Computed values

1. tetragonal Fe₃GaAl₂ [No. 123], ε_biax = -1.2% in the (001) plane: PET-OMat-S (machine-learned potential) volume 11.9 A^3/atom
2. L12 Mn₃Ir [No. 221]: LAK local spin moment on Mn 3.97 μB [lab value: ordered moment 2.6 μB (L12 (AuCu3 type), for Mn)]
3. Sn2SbAs3 [Imm2]: r2SCAN+rVV10 volume 24.6 A^3/atom
4. Ti8Fe6IrRh [I4/mmm]: LDA electronic density of states near the Fermi level (within about 0.4 eV) 0.877 states/eV per atom, spin polarization near E_F 11.67 %, maximum atom-resolved spin moment 0.311 μB
5. tetragonal BaSr₂LaRh [No. 123]: r2SCAN asymmetry parameter of the electric field gradient at La 0.00, La quadrupolar coupling constant C_Q (absolute value) 20.0 MHz, position of the highest-frequency peak in the lanthanum NQR spectrum 4.29 MHz, EFG tensor eigenvalue V_zz for Rh 12.7 ×10²¹ V/m², asymmetry parameter of the electric field gradient at Rh 0.00
6. CsCl-type CaHg(110) slab [No. 221], 7.9 Å slab: rev-vdW-DF2 electronic density of states near the Fermi level (within about 0.2 eV) 0.760 states/eV per atom
7. tetragonal In₅P₄Sb [No. 119], ε_biax = -1% in the (001) plane: PET-OMAD-S (machine-learned potential) min. optical phonon freq. at Γ (imag. as negative) 37.99 cm^-1
8. ScNi5P [P4/mmm]: r2SCAN Drude plasma energy ħΩ_p 2.84 eV, root-mean-square Fermi velocity 3.57 ×10⁵ m/s, ρ·λ 25.9 ×10⁻¹⁶ Ω m², minimum plasma frequency 2.68 eV, largest principal plasma frequency 3.13 eV, product of bulk resistivity and mean free path (ρ_0λ) along the optimal axis 21.4 ×10⁻¹⁶ Ω m²